Calculated properties

formula & symmetry & functional & remark & total magnetic moment [μB/formula unit] \\
\hline
o-LuFeO3 & - & r2SCAN+rVV10 & other calculations of this phase find no net moment & 5.00 \\
Y3TiO6 & R3, #146 & PBEsol+U & another spin order may be lower & 1.0 \\
CoRh6Pt & P4/mmm, #123 & r2SCAN & - & 0.00 \\
FeNbI6 & P-1, #2 & r2SCAN+U & the magnetic order is undecided & 3.00 \\
BaSrNiVO6 & F-43m, #216 & HSE06 & another spin order may be lower & 1.0 \\
CoRuAu4Al3 & Cmcm, #63 & r2SCAN & - & 0.00 \\
Ti4FeCo3 & P4/mmm, #123 & r2SCAN & - & 2.76 \\
Fe3Pd2CuSb3 & Cmme, #67 & r2SCAN & - & 8.40 \\
Li2CdSiS4 & Pmn21 & HSE06 & - & 0.00 \\
Sr3Fe2(SeO3)6 & R-3c, #167 & r2SCAN+U & - & 0.00 \\
V2GaSn & P-1, #2 & r2SCAN & - & 0.00 \\
LiVBeH5 & C2/c, #15 & r2SCAN & - & 0.00 \\
AlFeCoNi & I4/mmm, #139 & PBE & another spin order may be lower & 4.20 \\
Sc2MnCuC & P4/mmm, #123 & r2SCAN & not the ground state & 2.93 \\
K2CaCu3Sb3 & P63/mcm, #193 & r2SCAN & - & 0.00 \\
Bi24RuTe23Se24 & Cm, #8 & r2SCAN+rVV10 & the magnetic order is undecided & 0.99 \\